When Zr6C3O2 [C2/m] is calculated with DFT (r2SCAN), the total magnetic moment is 0.00 μB per formula unit.
When PuP2ClO8 [C2/m] is calculated with DFT (r2SCAN), the magnetic moment is 3.0 μB per formula unit.
We ran DFT (r2SCAN) on TlNb2CTe2 [P-3m1] and found that its total magnetic moment per formula unit is 0.00 μB.
When LaSbAs [P4/nmm] is calculated with r²SCAN+rVV10, the net magnetic moment is 0.00 μB per formula unit.
We ran DFT (r2SCAN) on Li2SmCuAs2 [P63mc] (remark: 4f moments left out) and found that its magnetic moment is 0.00 μB/formula unit.
When Sr2CrWO6 [Fm-3m] is calculated with DFT (r2SCAN), the total spin moment per formula unit is 2.0 μB.
When Bi4InSe7 [R-3m] is calculated with r²SCAN+rVV10, the magnetic moment per formula unit is 0.00 μB.
When elpasolite K2NaInF6 is calculated with DFT (r2SCAN), the total magnetic moment is 0.00 μB per formula unit.
When Tm2HfSb6 [P-62m] is calculated with DFT (PBEsol) (remark: 4f moments left out), the magnetic moment is 0.00 μB/formula unit.
We ran DFT (r2SCAN) on SrOs2O6 [R32] and found that its total spin moment per formula unit is 0.00 μB.
When Tm6CoTe2 [P-62m] is calculated with DFT (r2SCAN) (remark: 4f moments left out; the magnetic order is undecided), the net magnetic moment is 1.60 μB/formula unit.
When Na2TlAg3S3 [P21/m] is calculated with r²SCAN+rVV10, the magnetic moment is 0.00 μB/formula unit.
We ran HSE12 on IrCo5Al2 [Amm2] (remark: another spin order may be lower) and found that its magnetic moment per formula unit is 10.06 μB.
When BaFeSi4O10 [P4/ncc] is calculated with DFT (r2SCAN) (remark: in its own antiferromagnetic order), the total magnetic moment is 0.00 μB/formula unit.
We ran DFT (r2SCAN) on CuIrO2 [P-1] and found that its net magnetic moment is 0.00 μB per formula unit.
When TiCo4Al3 [I4/mmm] is calculated with MGGAC (remark: other calculations of this phase find no net moment), the net moment is 1.40 μB/formula unit.
When NaAlBrCl3 [Cm] is calculated with r²SCAN+rVV10, the total magnetic moment is 0.00 μB/formula unit.
When CaBC5 [Amm2] is calculated with DFT (PBEsol), the total magnetic moment is 0.00 μB/formula unit.
When K3CeCu2Cl9 [C2/m] is calculated with r²SCAN+rVV10, the net magnetic moment is 1.53 μB per formula unit.
We ran DFT (PBEsol) on CrMnSb2O8 [Cmmm] (remark: other calculations of this phase find no net moment) and found that its total magnetic moment per formula unit is 6.65 μB.
When K3I2BrF10 [Cmmm] is calculated with DFT (PBE), the magnetic moment per formula unit is 0.00 μB.
When La3W2N6 [I4/mmm] is calculated with DFT (r2SCAN), the magnetic moment per formula unit is 0.00 μB.
When Li3FeN2 [Ibam] is calculated with DFT (r2SCAN), the total magnetic moment is 0.00 μB per formula unit.
We ran r²SCAN+rVV10 on Zn3O2(CO3) [P2/m] and found that its magnetic moment per formula unit is 0.00 μB.